DFT results

We ran r2SCAN on CaZn$_2$OS$_2$ (P3m1) and found that its density is 3.83 g/cm³, its energy above competing phases is 24 meV/atom and its cohesive energy is 4.00 eV/atom.
When SrGe$_4$O$_9$ (P321) is calculated with r2SCAN, the density is 4.85 g/cm³, the energy above competing phases is -3 meV/atom and the cohesive energy is 5.10 eV/atom.
When Mo–Al glass (72 at.% Mo and 28 at.% Al) is calculated with r2SCAN (remark: a learned potential made the glass; some cells are partly ordered), the density is 8.09 g/cm³.
When Lu$_3$Co$_{11}$B$_4$ (P6/mmm) is calculated with r2SCAN, the density is 9.78 g/cm³, the energy above competing phases is 31 meV/atom, the cohesive energy is 5.30 eV/atom and the states at Fermi level is 0.61 per eV per atom.
We ran r2SCAN+rVV10 on amorphous HfSrO$_x$ (Hf:Sr = 64:36) (remark: a learned potential made the glass) and found that its density is 7.45 g/cm³.
When Zn2C (P63/mmc) is calculated with r2SCAN, the density is 5.672 g/cm³, the mean distance to the nearest neighbour is 2.123 Å, the lattice constant a is 3.374 Å, the lattice constant c is 8.478 Å and the mean distance from the Zn site to its 3 nearest neighbours is 2.123 Å.
When amorphous silicon barium oxide (Ba/(Si+Ba) = 0.17) is calculated with r2SCAN+rVV10 (remark: a learned potential made the glass), the density is 2.926 g/cm³, the Young's modulus is 53.363 GPa, the mean coordination of the cations is 4.529, the mean bond length is 1.957 Å and the formation energy is -3.041 eV/atom.
When HfNbVN$_3$ (P312) is calculated with r2SCAN, the density is 9.324 g/cm³, the mean distance to the nearest neighbour is 2.213 Å, the lattice constant a is 5.205 Å, the lattice constant c is 5.532 Å and the mean distance from the V site to its 6 nearest neighbours is 2.216 Å.